Computed values

Compound, Space group, Method, "Lattice specific heat Cv at 298 K (harmonic phonons, ML potential) [J/(mol K)]"
Sr₂AlS₃, P2₁, "PET-MAD, harmonic, at constant volume, on a structure that the potential relaxed and DFT didn't", 136.8
SrMg₂Zn₃, Cmmm, "a learned potential, harmonic, at constant volume, without any electrons' part, on a structure that the potential relaxed and DFT didn't", 143.4
thallium gallium diselenide (TlGaSe2), I-4m2, "a learned potential, harmonic, at constant volume, without any electrons' part, on a structure that the potential relaxed and DFT didn't", 96.0
CoAgAs, P2₁/c, "a learned potential, harmonic, at constant volume, without any electrons' part, on a structure that the potential relaxed and DFT didn't", 70.2
NiPt₇Si₄, P-43m, "a learned potential, harmonic, at constant volume, without any electrons' part, on a structure that the potential relaxed and DFT didn't", 271
ZnNiMnO4, P4322, "a learned potential, harmonic, at constant volume, without any electrons' part, on a structure that the potential relaxed and DFT didn't", 128.8
SrHfSnS₅, Pbam, "PET-MAD, harmonic, at constant volume, on a structure that the potential relaxed and DFT didn't", 183.2
ZnSnF₄, Cmc2₁, "a learned potential, harmonic, at constant volume, without any electrons' part, on a structure that the potential relaxed and DFT didn't", 132.6
CaB2TeO6, P21/c, "PET-MAD, harmonic, at constant volume, on a structure that the potential relaxed and DFT didn't", 159
Ag₃Sn₆As, P2₁/m, "PET-MAD, harmonic, at constant volume, on a structure that the potential relaxed and DFT didn't", 242
Sr₂HfZn, Pmma, "PET-MAD, harmonic, at constant volume, on a structure that the potential relaxed and DFT didn't", 98.0
dihafnium silicide (Hf2Si), I4/mcm, "a learned potential, harmonic, at constant volume, on a structure that the potential relaxed and DFT didn't", 69.0
BaZnTi₂N₄, P4/nmm, "PET-MAD, harmonic, at constant volume, on a structure that the potential relaxed and DFT didn't", 155.2
TaPt₂B, P-3m1, "PET-MAD, harmonic, at constant volume, on a structure that the potential relaxed and DFT didn't", 86.4
CaLaO2, P-3m1, "PET-MAD, harmonic, at constant volume, on a structure that the potential relaxed and DFT didn't", 88.0
Sr₂Co(BO₃)₂, C2/m, "a learned potential, harmonic, at constant volume, on a structure that the potential relaxed and DFT didn't", 187
YTiRuO₆, P2₁/c, "a learned potential, harmonic, at constant volume, without any electrons' part, on a structure that the potential relaxed and DFT didn't", 167.4
Ag2InAlSe4, I-4, "a learned potential, harmonic, at constant volume, without any electrons' part, on a structure that the potential relaxed and DFT didn't", 187.2
SrGa₂Br₆, P4₂/m, "a learned potential, harmonic, at constant volume, without any electrons' part, on a structure that the potential relaxed and DFT didn't", 216.0
V3Mo3Si2, R32, "a learned potential, harmonic, at constant volume, on a structure that the potential relaxed and DFT didn't", 175.2
Sn₂WO₄, Pnc2, "PET-MAD, harmonic, at constant volume, on a structure that the potential relaxed and DFT didn't", 144.2
LaBiRuO5, P21/c, "PET-OMat, harmonic, at constant volume, on a structure that the potential relaxed and DFT didn't", 167.2
NiAl₂Se, R-3m, "a learned potential, harmonic, at constant volume, without any electrons' part, on a structure that the potential relaxed and DFT didn't", 90.0
Y₃HgSe₂, Immm, "a learned potential, harmonic, at constant volume, without any electrons' part, on a structure that the potential relaxed and DFT didn't", 144.0
NaHgBeInTe4, I-4, "a learned potential, harmonic, at constant volume, on a structure that the potential relaxed and DFT didn't", 187.2
Te₂S, Pmc2₁, "PET-MAD, harmonic, at constant volume, on a structure that the potential relaxed and DFT didn't", 72.0
AgTiVO₅, Pnma, "PET-MAD, harmonic, at constant volume, on a structure that the potential relaxed and DFT didn't", 154.4
Ti₂SnO₆, P2₁/c, "PET-MAD, harmonic, at constant volume, on a structure that the potential relaxed and DFT didn't", 167.4
BaW₂O₇, P2₁/c, "PET-MAD, harmonic, at constant volume, on a structure that the potential relaxed and DFT didn't", 188
InGaTeS2, Cmc21, "a learned potential, harmonic, at constant volume, without any electrons' part, on a structure that the potential relaxed and DFT didn't", 115.5
Ca₂Cu₂Si₃, Cmcm, "a learned potential, harmonic, at constant volume, without any electrons' part, on a structure that the potential relaxed and DFT didn't", 158.9
Sc3WN5, P21/m, "PET-MAD, harmonic, at constant volume, on a structure that the potential relaxed and DFT didn't", 164.7